DFT results

With r2SCAN meta-GGA, we obtain for In₄BAs₃Sb₂ [No. 8] a cell volume V of 547.7 Å³ and a number of formula units Z of 2.
Calculations on L12 TiPd3 [Pm-3m] with MEAM (force field) yield a cell volume of 59.64 Å³ and a number of formula units Z of 1.
Calculations on Ti₂Ni₃Cu [No. 164] with DFT-LDA yield a unit-cell volume (Z = 1) of 70.99 Å³.
With PET-OMat-S+D3(BJ) (machine-learned potential), we obtain for orthorhombic ZnSb [Pbca] a volume of the unit cell of 383.4 Å³ and a number of formula units Z of 8.